Calculated properties

Calculations on orthorhombic PdNi2Mo in Pmmm with r²SCAN yield an energy of formation of 0.03 eV/atom.
With r2SCAN+rVV10, we obtain for rhombohedral Ti5C4N in R-3m an energy of formation of -1.24 eV/atom.